Simulation summary

compound, space group, system, functional, remark, result, experimental value
Hf7N8, P-1, (212) slab, r²SCAN, -, WF 2.19 eV, -
MgAl2Te4, I-4, -, r²SCAN+rVV10, -, number of electrons in occupied 3p states per Al atom 1.8; number of electrons in occupied 5s states per Te atom 1.7; occupied Te 5s band center relative to the valence band maximum -10.50 eV; number of electrons in occupied 5p states per Te atom 4.6; occupied Te 5p band center relative to the valence band maximum -1.84 eV, -
BaRuRhP2, I-4m2, "(100) slab, 7.9 Å film", HSE06, -, calculated VBM–CBM gap 0.00 eV, -
ZrGeW2Si2, Amm2, -, r²SCAN, -, N(E) within ~0.2 eV of EF 0.421 states/eV per atom, -
Pb4Hf3TiO12, Pm, -, HSE06, -, calculated VBM–CBM gap 3.91 eV, -
Li15Ge4, I-43d, -, r²SCAN, -, CIELAB lightness L* 71; a* -6; CIELAB b* 3; C* 7, -
YIrC2, Amm2, -, r²SCAN, -, CIELAB lightness L* 68; a* 4; CIELAB b* 7; C* 8, -
Sc3P2Se, P-3m1, -, r²SCAN, -, CIELAB lightness L* 63; a* 2; CIELAB b* -3; C* 4, -
WRu2Ni3Al4, P4mm, +3% uniaxial strain along [110], r²SCAN, doubtful, energy difference ΔE with respect to the unstrained lattice 8.519 meV per atom, -
P4/mmm MnPt(101) on R-3 CaSnO3(0001), -, -, r²SCAN+rVV10 with HSE06 band edges, this method failed a lab check: a barrier's change between two metals on one substrate, Schottky barrier Φn 0.22 eV; Schottky barrier Φp 4.58 eV, -
TaNb2MoCo12, I4mm, "neutral Nb monovacancy (site 1 of 2), 32-atom cell, from the pure elements", r²SCAN, "doubtful: the cells may be in different spin or electronic states, so their differences needn't come from the stated change", E_f 2.12 eV, -
SrPuV2O8, I-4m2, -, r²SCAN, -, electron effective mass m* 13.00 m₀, -
CoI2O6, P2_1, "N substitutional on O (site 1 of 6), 1 in 24", HSE06, -, calculated HOMO-LUMO gap 2.348 eV; net spin magnetic moment per cell 13 Bohr magnetons; maximum local spin moment 2.883 Bohr magnetons, -
Rb2PbCr2O8, R-3m, "(01-12) surface, ending in O over Rb, from the bulk band edges", HSE06, -, surface electron affinity (EA) 3.22 eV, -
Sr3P4 (110) [Fdd2]/ZnP2 (001) [P4_32_12] interface, -, -, r²SCAN+rVV10 with HSE06 band edges, -, valence-band offset (Sr3P4 minus ZnP2) 0.279 eV; conduction-band offset (Sr3P4 minus ZnP2) -0.346 eV, -
Ag2Zn3Al2, C2/m, "neutral interstitial B, 28-atom cell", r²SCAN, -, largest host-atom relaxation distance 0.278 Å, -
Fe2Co5Ni, I4/mmm, -, r²SCAN, -, orbital-resolved DOS at EF for Fe 3d (eV⁻¹ per Fe atom) 0.28; orbital-resolved DOS at EF for Co 3d (eV⁻¹ per Co atom) 0.49; orbital-resolved DOS at EF for Ni 3d (eV⁻¹ per Ni atom) 0.41, -
Li4UO5, I4/m, -, HSE06, -, calculated VBM–CBM gap 4.04 eV, -
Ba2HfMoO6, I4/mmm, -, r²SCAN+U and HSE06, -, wavenumber of the highest-lying longitudinal polar phonon 714 cm-1, -
Pt2CuIn, P4/mmm, "(111) slab, Pt2CuIn-terminated, with Pt2CuIn beneath", r²SCAN, -, directionally averaged tensile surface stress 3.1 N/m, -
lanthanum disilicide, P6_3mc, -, GGA-PBEsol, -, e-ph resistivity at 300 K (I ∥ ab) 24.17 μΩ·cm; c-axis resistivity due to electron-phonon scattering at 300 K 44.05 μΩ·cm; e-ph coupling constant 0.462; mean free path of electrons at 300 K 5.312 nm, "LaSi2 (I41/amd): resistivity = 274 μΩ cm (298 K); LaSi2 (tetragonal, I41/amd): resistivity = 236 μΩ cm"
NaSc30Se45, C2/m, -, r²SCAN, -, mean atomic volume 25.0 Å³ per atom, -
ScRhP, P-62m, -, r²SCAN, -, modulus of rigidity (G) 85 GPa; Young's modulus 219 GPa, -
LaRhAl4, Pmma, -, r²SCAN, -, DOS at EF 0.22 per eV per atom, -